LuCu (#221); PBEsol with the coupling to phonons; γ: 2.85 mJ/(mol K²)
MnGe₃O₇ (#148); r²SCAN+U+rVV10; E_form: -1.9 eV/atom